Simulation summary

AuKPRb (Ama2); DD-r2SCANH+SOC; theoretical minimum direct band gap: 1.870 eV
GaAl4As4Sb (Imm2), +0.75% biaxial strain in the (001) plane; LC-ωPBE (remark: doubtful: the k-mesh, or the interpolation on it, may be too coarse); theoretical minimum direct band gap: 7.190 eV
Br3K2Na (I4/mmm), keeping the NaK2Cl3 lattice; DD-r2SCANH; theoretical minimum direct band gap: 7.688 eV
spinel Ga2O4Zn; HSE; theoretical minimum direct band gap: 4.548 eV; direction-averaged hole mass m_h (harmonic mean): 1.489 mₑ
GaO4V (F-43m), keeping the AlVO4 lattice; HSE; theoretical minimum direct band gap: 5.867 eV
BiGe2SbTe5 (Cm); optB88-vdW (remark: doubtful: the gap is so narrow that the bands may be crossed or inverted); theoretical minimum direct band gap: 0.304 eV
BeMgS4Zn2 (P-42m), -1.5% biaxial strain parallel to (100); DFT-LDA; theoretical minimum direct band gap: 2.720 eV
RaSrBiAsO6 (R3), on the lattice of BaSrBiAsO6; GGA-PBEsol; theoretical minimum direct band gap: 2.440 eV